Zr₂TiS₃H₃Br₃ [Cm, #8] was studied in rSCAN (remark: doubtful: it includes the strain energy of another functional's geometry), where its energy relative to the composition-weighted average of ZrSHBr and TiSHBr in their R3m forms equals 12.80 meV per atom.